compound, symmetry, system, functional, remark, result, lab value
Ca2ZnP2, I4/mmm, -, PBEsol+D3(BJ), -, min. optical phonon freq. at Γ (imag. as negative) 60.20 1/cm, -
GaAl3N4, I-42m, -, DFT-PBEsol, -, "min. optical phonon freq. at Γ (imag. as negative) 256.4 1/cm; lattice thermal conductivity at 300 K, averaged over x, y and z 96.51 W/m·K; in-plane (⊥ c) lattice thermal conductivity at 300 K 98.70 W/m·K; κ_L along the c axis at 300 K 92.14 W/m·K; direction-averaged lattice contribution to the thermal conductivity at 300 K with every element isotopically pure 100.4 W/m·K", -
TaVN2, P-6m2, -, DFT-r2SCAN, -, min. optical phonon freq. at Γ (imag. as negative) 223.7 1/cm, -
ZrWGe2, P-6m2, -, PET-OMat-S (machine-learned potential), -, min. optical phonon freq. at Γ (imag. as negative) 122.2 1/cm, -
HgZn3S4, Pm, +3% biaxial strain in the (010) plane, DFT-r2SCAN, -, min. optical phonon freq. at Γ (imag. as negative) 33.21 1/cm, -
PbTiO3, P4mm, -, DFT-PBEsol, -, min. optical phonon freq. at Γ (imag. as negative) 91.67 1/cm, -
LiN3, R-3m, -, SevenNet-l3i5 (machine-learned potential), -, min. optical phonon freq. at Γ (imag. as negative) 127.1 1/cm, -
ordered Ta0.5Nb0.5C, P4/mmm, -, DFT-PBEsol, -, min. optical phonon freq. at Γ (imag. as negative) 183.7 1/cm, -
hexagonal ZnS, -, -0.8% biaxial strain in the (0001) plane, DFT-PBEsol, -, "min. optical phonon freq. at Γ (imag. as negative) 68.36 1/cm; lattice thermal conductivity at 300 K, averaged over x, y and z 43.75 W/m·K; in-plane (⊥ c) lattice thermal conductivity at 300 K 43.22 W/m·K; κ_L along the c axis at 300 K 44.81 W/m·K; direction-averaged lattice contribution to the thermal conductivity at 300 K with every element isotopically pure 50.33 W/m·K", "unstrained ZnS (phase not stated): thermal conductivity 27 W/(m K) (grade ZnS(m)), thermal conductivity 0.27 W/(cm K), or 27 W/(m K) (300 K, pulse method); unstrained ZnS (wurtzite, P63mc): thermal conductivity 27 W/(m K) (in the basal plane)"
YScAl2N4, R-3m, -, DFT-PBEsol, -, min. optical phonon freq. at Γ (imag. as negative) 110.1 1/cm; ε_∞ (isotropic average) 8.315; directionally averaged long-wavelength refractive index 2.884, -
ordered GaP0.625As0.375, Pm, -, GFN1-xTB (tight binding), -, min. optical phonon freq. at Γ (imag. as negative) 58.10 1/cm, -
ordered Hg0.5Zn0.5S0.75Se0.25, P3m1, -, Stillinger-Weber (force field), -, min. optical phonon freq. at Γ (imag. as negative) 38.55 1/cm, -
Ca2N, R-3m, -0.75% biaxial strain in the (0001) plane, DFT-PBEsol, -, min. optical phonon freq. at Γ (imag. as negative) 173.0 1/cm, -
ScAl3C3, P63/mmc, -, DFT (LDA), -, min. optical phonon freq. at Γ (imag. as negative) 40.04 1/cm, -
TaMo3N4, P-6m2, -, MACE-MPA-0 (machine-learned potential), -, min. optical phonon freq. at Γ (imag. as negative) 92.95 1/cm, -
TiAgAl, I4mm, -, EAM (force field), doubtful: it relaxed to a cell whose proportions differ from the given one's by over 8%, min. optical phonon freq. at Γ (imag. as negative) 107.9 1/cm, -
HfNiSi, F-43m, -, DFT-PBEsol, -, "min. optical phonon freq. at Γ (imag. as negative) 245.5 1/cm; lattice thermal conductivity at 300 K, averaged over x, y and z 31.89 W/m·K; direction-averaged lattice contribution to the thermal conductivity at 300 K with every element isotopically pure 32.39 W/m·K", -
fluorite-type NiSi2, -, at 6 GPa, DFT (LDA), -, min. optical phonon freq. at Γ (imag. as negative) 335.6 1/cm, -
rutile RhO2, -, on the lattice of IrO2, MACE-MPA-0 (machine-learned potential), -, min. optical phonon freq. at Γ (imag. as negative) 116.1 1/cm, -
half-Heusler TiIrSb, -, -, DFT (LDA), -, min. optical phonon freq. at Γ (imag. as negative) 197.6 1/cm, -
InBN2, P-4m2, "-3% biaxial strain in the (001) plane, other dimensions held", DFT-PBEsol, -, min. optical phonon freq. at Γ (imag. as negative) 244.6 1/cm, -
rock salt ZrC, Fm-3m, "+3% biaxial strain in the (001) plane, other dimensions held", DFT (LDA), -, min. optical phonon freq. at Γ (imag. as negative) 365.1 1/cm, -
wurtzite CdSe, -, at 1 GPa, DFT-PBEsol, -, "min. optical phonon freq. at Γ (imag. as negative) 26.74 1/cm; lattice thermal conductivity at 300 K, averaged over x, y and z 6.544 W/m·K; in-plane (⊥ c) lattice thermal conductivity at 300 K 6.174 W/m·K; κ_L along the c axis at 300 K 7.283 W/m·K; direction-averaged lattice contribution to the thermal conductivity at 300 K with every element isotopically pure 6.733 W/m·K", "CdSe (hexagonal, P63mc) at ambient pressure: thermal conductivity 6.9 W/(m K) (single crystal, along c); CdSe (hexagonal, point group 6mm, P63mc) at ambient pressure: thermal conductivity 6.2 W/(m K) (single crystal, in the basal plane, 293 K); CdSe (wurtzite, P63mc) at ambient pressure: thermal conductivity 6.2 W/(m K) (single crystal)"
Ta2NbCN2, P-6m2, -, DFT-PBEsol, -, min. optical phonon freq. at Γ (imag. as negative) 122.9 1/cm; 300 K lattice-scattering resistivity in the basal plane 14.77 μΩ·cm; c-axis electron-phonon resistivity at 300 K 66.45 μΩ·cm; electron MFP at 300 K 7.420 nm, -
Hf2Pd, I4/mmm, -1% biaxial strain in the (001) plane, DFT-PBEsol, -, min. optical phonon freq. at Γ (imag. as negative) 116.7 1/cm; 300 K lattice-scattering resistivity in the basal plane 16.00 μΩ·cm; c-axis electron-phonon resistivity at 300 K 17.88 μΩ·cm; λ_e-ph 0.351; electron MFP at 300 K 8.627 nm, -
ordered In0.5Ga0.5S, P63mc, on the lattice of InGaSe2, PBE+D3(BJ), -, min. optical phonon freq. at Γ (imag. as negative) 13.31 1/cm, -
Ta2RuAl, I4/mmm, -, DFT-r2SCAN, -, min. optical phonon freq. at Γ (imag. as negative) 69.25 1/cm, -
Pt2Si, I4/mmm, at 2.5 GPa, DFT-PBEsol, -, min. optical phonon freq. at Γ (imag. as negative) 142.0 1/cm, -
D022 TiAl3, I4/mmm, "+1.5% biaxial strain in the (001) plane, other dimensions held", DFT (LDA), -, min. optical phonon freq. at Γ (imag. as negative) 197.3 1/cm, -
MgGeN2, P3m1, -, DFT-r2SCAN, -, min. optical phonon freq. at Γ (imag. as negative) 164.7 1/cm, -
WTaC, R3m, -, DFT-PBEsol, -, min. optical phonon freq. at Γ (imag. as negative) 136.2 1/cm; 300 K lattice-scattering resistivity in the basal plane 17.68 μΩ·cm; c-axis electron-phonon resistivity at 300 K 20.15 μΩ·cm; λ_e-ph 0.517; electron MFP at 300 K 5.333 nm, -
gamma-TiAl, -, -3% biaxial strain in the (001) plane, PET-OMAD-S (machine-learned potential), -, min. optical phonon freq. at Γ (imag. as negative) 266.9 1/cm, -